Computed values

Cu1 Ga1 Mn2 (space group P4/mmm) by DFT (r2SCAN) → energy relative to the most stable decomposition products 43 meV per atom, density of states at the Fermi level 0.41 per eV per atom
Li3Pt4Al (space group Im-3m) by DFT (r2SCAN) (remark: with spin-orbit coupling) → energy relative to the most stable decomposition products 45 meV per atom
Sc2Zr17Cu6Ga3Si25S4 (space group Amm2) by DFT (r2SCAN) → energy relative to the most stable decomposition products 26 meV per atom, cohesive energy E$_c$ 5.47 eV atom⁻¹, density of states at the Fermi level 0.27 per eV per atom
Au1 Ge7 O48 V16 (space group P1) by r2SCAN+U → energy relative to the most stable decomposition products 82 meV per atom
Ac1 N1 (space group Fm$\bar{3}$m) by hybrid DFT (HSE06) (remark: with spin-orbit coupling) → energy relative to the most stable decomposition products 31 meV per atom
KNiO2 (space group I-42d) by DFT (r2SCAN) → energy relative to the most stable decomposition products 87 meV per atom
Co3 Cu1 Ni3 (space group P2/m) by DFT (r2SCAN) → energy relative to the most stable decomposition products 16 meV per atom, density of states at the Fermi level 0.66 per eV per atom
B1 N1 Pa1 (space group Cmcm) by DFT (r2SCAN) (remark: with spin-orbit coupling) → energy relative to the most stable decomposition products 41 meV per atom